Calculated properties

compound & symmetry & theory & remark & result \\
\hline
Si4Ge3C & P-43m & GFN1-xTB (tight binding) & - & unit cell volume (8 atoms) 155.9 Å³ \\
body-centered cubic potassium metal & - & DFT (PBEsol) & doubtful & unit cell volume 141.5 Å³; number of atoms in the cell 2 \\